Simulation summary

Task: estimate the r2SCAN+rVV10 result for a neutral Hf vacancy in HfGeTe4 (Cmc21) (Hf-rich) (remark: ends as Te on Hf's site beside a vacancy of Te).
Answer: total magnetic moment change ΔM 0.0 μB

Q: What does r2SCAN+U give for the point defect Va_V (q = 0) in VSiF6 (No. 148) (V-rich)?
A: The total magnetic moment change ΔM is -5 μB.